Simulation summary

| Formula | Space group | Case | Method | Remark | Highest phonon wavenumber at q = 0 (without LO–TO splitting) [cm-1] |
|---|---|---|---|---|---|
| Si4GeSn3 | Cmm2 | +4.5% biaxial strain in the (001) plane | GFN1-xTB (tight binding) | without LO-TO splitting | 423 |
| Be2PN3 | Cmc2_1 | - | r²SCAN | without LO-TO splitting | 1025 |
| weberite-type Ag2ZnAlF7 | - | - | r²SCAN | has imaginary modes; without LO-TO splitting | 621 |
| KBiZr2O6 | P4mm | on the lattice of KBiTi2O6 | r²SCAN | without LO-TO splitting | 946 |
| NiAu3 | P4/mmm | -1.5% biaxial strain in the (001) plane | HSE | without LO-TO splitting | 211 |
| TiTa3Nb2C3 | P3m1 | - | PET-OMat-S (machine-learned potential) | without LO-TO splitting | 626 |
| Ga4In4As6BiSb | Pm | - | PET-OMAD-S (machine-learned potential) | without LO-TO splitting | 237 |
| BaB2SiSe6 | P1 | - | HSE | without LO-TO splitting | 647 |